Calculated properties

CoPt2Ni [Pmm2], (110) surface, 8.6 Å film by HSE06 (remark: doubtful: the cells may be in different spin or electronic states, so their differences needn't come from the stated change) => electronic density of states near the Fermi level (within about 0.2 eV) 0.314 states/eV per atom, DOS spin polarization near EF -24.09 %, highest spin magnetic moment among all atomic sites 2.436 Bohr magnetons
Ba2Ag2S2Se [C2/m] by r2SCAN => harmonic mean of the directional hole effective masses 0.867 m0
GdY2As3 [#164] by HSE06 => calculated energy gap 0.00 eV
Ba3SrSn2O6 [#164] by r2SCAN => valence-band hole effective mass within the ab plane 0.82 m0, c-axis hole effective mass 2.3 m0
beta-molybdenum diboride by r2SCAN => Mo 4d PDOS per atom integrated over occupied states 5.1, molybdenum 4d band centre (filled states only, Fermi level at zero) -3.85 eV, B 2p PDOS per atom integrated over occupied states 2.4, boron 2p band centre (filled states only, Fermi level at zero) -5.58 eV
In2GeS4 [Pnma], Mg on In's site, site 4c at 0.12 0.25 0.64, in the growth that favours it most by r2SCAN with HSE06 band edges (remark: further charges may be stable) => formation energy in the +1 charge state with the Fermi level at the valence band maximum 0.82 eV, formation energy in the -1 charge state with the Fermi level at the valence band maximum 1.03 eV
La2MnZrS6 [P21/c] by r2SCAN => K/G 2.22, vl 5.16 km/s, transverse elastic wave velocity vt 2.74 km/s, mean sound velocity vm 3.06 km/s, θD 322 K, glass limit of κ_lat 0.74 W m-1 K-1
Ba3SiS5 [I4/mcm], electrons by r2SCAN + SOC => absolute Seebeck coefficient S(T = 300 K) at doping level N = 1e+18 cm⁻³ -530 μV/K, absolute Seebeck coefficient S(T = 300 K) at doping level N = 1e+19 cm⁻³ -334 μV/K, absolute Seebeck coefficient S(T = 300 K) at doping level N = 1e+20 cm⁻³ -154 μV/K, absolute Seebeck coefficient S(T = 300 K) at doping level N = 1e+21 cm⁻³ -63 μV/K
BaTl2 [#194] by r2SCAN => plasma energy ħω_p 1.8 eV, Fermi-surface rms of the electron group velocity 0.64 ×10⁶ m/s, electron–phonon coupling-weighted log-average phonon energy ħω_log 6.9 meV, Allen–Dynes root-mean-square phonon frequency ω2 8.1 meV, electron-phonon coupling constant λ times mean square phonon energy 6.8 meV², phonon energy at 50% of the integrated e-ph coupling strength λ 8.0 meV
Tb2Ni2In [Cmmm] by r2SCAN => worst-axis ρ0λ 30.3 ×10⁻¹⁶ Ω m²
CoNiPd2 [#187] by HSE06 => electronic density of states near the Fermi level (within about 0.2 eV) 0.436 states/eV per atom, DOS spin polarization near EF -41.53 %, highest spin magnetic moment among all atomic sites 2.458 Bohr magnetons
Co2Au2Se5 [#12] by r2SCAN+rVV10 => crystallographic density Dx 8.09 g/cm³, energy relative to competing phases 115 meV/atom, atomization energy per atom 3.60 eV per atom, electronic density of states at the Fermi level N(EF) 0.42 per eV per atom
Sr5Si2Bi [#140] by r2SCAN => stiffness coefficient c11 72.5 GPa, stiffness coefficient c12 17.6 GPa, stiffness coefficient c13 19.5 GPa, stiffness coefficient c33 51.9 GPa, stiffness coefficient c44 27.6 GPa, stiffness coefficient c66 28.9 GPa
Sr2MgPd3Zn4 [P-4m2] by r2SCAN => magnitude of the Mg quadrupole coupling constant 1.11 MHz, position of the highest-frequency peak in the magnesium NQR spectrum 0.332 MHz
monoclinic hafnium oxide, complex formed by a Hf vacancy and a Li interstitial by PBE0 (remark: the atom fills the vacancy) => charge-state transition level (−1/−3) referenced to the VBM 2.09 eV
A15 niobium-tin [#223] by HSE12 => electronic density of states near the Fermi level (within about 0.2 eV) 1.078 states/eV per atom
Ba2Mg16Zn [R3m] by r2SCAN => stiffness coefficient c11 63.6 GPa, stiffness coefficient c12 19.9 GPa, stiffness coefficient c13 13.9 GPa, stiffness coefficient c33 73.5 GPa, stiffness coefficient c44 19.1 GPa, stiffness coefficient c14 -0.9 GPa
O60Sn20Zn20 glass, Sn vacancy, mean over sites by r2SCAN (remark: the same calculation in HSE06 failed its lab check; a learned potential made the glass) => charge-state transition level (−2/−3) referenced to the VBM 0.93 eV, charge-state transition level (−3/−4) referenced to the VBM 0.82 eV, charge-state transition level (−2/−4) referenced to the VBM 0.87 eV
TaPt6Zn [#123] by r2SCAN => magnitude of the Zn quadrupole coupling constant 3.14 MHz, position of the highest-frequency peak in the zinc NQR spectrum 0.943 MHz
YMgPtZn [F-43m] by r2SCAN => absorption cross section per unit volume of a small sphere in water from 400 to 700 nm 29 μm²/μm³, absorption cross section per unit volume of a small sphere in water from 700 to 1350 nm 3.9 μm²/μm³
HfZrGe2O8 [#12] by PBEsol => enthalpy of formation -2.60 eV per atom
LaMgPdGe2 [I-4m2] by r2SCAN => DOS at the Fermi level 0.27 per eV per atom
Ba2Pd6PtSi [C2/m] by r2SCAN => ⟨V_Bader⟩(Ba) 25.5 Å³, ⟨V_Bader⟩(Pd) 20.9 Å³, ⟨V_Bader⟩(Pt) 25.1 Å³, ⟨V_Bader⟩(Si) 12.4 Å³
γ-copper pyrovanadate, (1-10) surface, outermost layer Cu2O, subsurface 3 O by r2SCAN => outward relaxation of surface O atoms relative to the slab center -0.06 angstrom